First-principles data

compound & symmetry & functional & result \\
\hline
Sc$_{2}$BiO$_{4}$Br & P4/mmm & PBEsol & cell volume (Z = 1) 143.9 Å³ \\
Rb$_{2}$CuVS$_{4}$ & Fddd & PBE & cell volume 1790 Å³; number of formula units Z 8 \\
Na$_{2}$NbOsO$_{6}$ & R$\bar{3}$ & CHGNet 0.3.0 (machine-learned potential) & cell volume (hexagonal axes) 357.7 Å³; number of atoms in the cell 30 \\
Rb$_{2}$Ag$_{2}$CrS$_{4}$ & Ibam & r²SCAN+rVV10 & cell volume (36 atoms) 869.8 Å³; volume per atom 24.16 Å³ \\
MgCd$_{3}$HgSe$_{5}$ & R3m & PET-OMat-S+D3(BJ) (machine-learned potential) & cell volume (hexagonal axes) 848.5 Å³; number of formula units Z 3 \\
CuNbF$_{6}$ & Fm$\bar{3}$m & SCAN+rVV10 & cell volume 524.9 Å³; number of atoms in the cell 32 \\
Be6CdHgSe8 & F-43m & PBEsol & cell volume 1254 Å³; number of formula units Z 4 \\
Ba$_{2}$Pd$_{17}$ & R$\bar{3}$m & r2SCAN & cell volume (hexagonal axes) 1006 Å³; number of formula units Z 3 \\
Ta$_{2}$NbRu$_{6}$Pt$_{3}$ & C2/m & TM & cell volume 352.4 Å³; number of atoms in the cell 24 \\
NpO$_{2}$(IO$_{3}$) & Pna2$_{1}$ & r2SCAN & cell volume 468.2 Å³; number of formula units Z 4 \\
chalcopyrite CuGaS2 & I-42d & PBEsol & cell volume 292.6 Å³; number of formula units Z 4 \\
HfTiSi$_{2}$ & Amm2 & optB88-vdW & cell volume 129.5 Å³; number of atoms in the cell 8 \\
MgSbSe$_{3}$ & R$\bar{3}$ & r²SCAN+D3(BJ) & cell volume (hexagonal axes) 791.7 Å³; number of formula units Z 6; volume per atom 26.39 Å³ \\
LiBe$_{4}$H$_{4}$(BH$_{4}$)$_{5}$ & P$\bar{4}$ & r2SCAN & cell volume (68 atoms) 737.1 Å³ \\
Hg$_{2}$Be$_{3}$S$_{5}$ & R3m & PET-OMat-S (machine-learned potential) & cell volume (hexagonal axes) 564.3 Å³; number of atoms in the cell 30; volume per atom 18.81 Å³ \\
Pb$_{2}$SnTeSe$_{2}$ & Cm & PBEsol & cell volume 704.6 Å³; number of atoms in the cell 24 \\